First-principles data

1. LiHTe (P21/m, No. 11): HSE06 (remark: doubtful: it includes the strain energy of another functional's geometry) E_f -0.39 eV atom⁻¹
2. ZrV4Hf (F-43m, No. 216), using the ZrV4W cell parameters: rev-vdW-DF2 (remark: doubtful: the average over energy may be far from the value at the Fermi level itself, and can even change the other way) DOS within ~0.2 eV of EF 1.681 states/eV per atom
3. CaAu2SiS4 (I222, No. 23), using the SrAu2SiS4 cell parameters: DD-r²SCANH calculated Eg^dir 2.993 eV
4. Mn4GeP (Pnma): r2SCAN magnetic polarization J 0.23 T, degree of spin polarisation at the Fermi energy 27 %